r2SCAN+rVV10 gives KSrPrBr6 [P-31c] (remark: 4f levels left out) an energy above hull (E_hull) of 69 meV atom⁻¹ and a ρ of 3.60 g/cm³.